Calculated properties

1. monoclinic Hf1 S3 Se5 Zr3 (space group Cm), at a pressure of 2 GPa: HSE06+D3(BJ) calculated direct gap E$_{g}$,dir 1.045 eV
2. orthorhombic Ag1 Ge1 Si2 Sr2 (space group Fmmm): r²SCAN interband part of Im ε(ω) at a photon energy of 0.5 eV 7.1, interband part of Im ε(ω) at a photon energy of 0.75 eV 11, interband part of Im ε(ω) at a photon energy of 1 eV 19, interband part of Im ε(ω) at a photon energy of 1.25 eV 11, interband part of Im ε(ω) at a photon energy of 1.5 eV 8.9, interband part of Im ε(ω) at a photon energy of 2 eV 14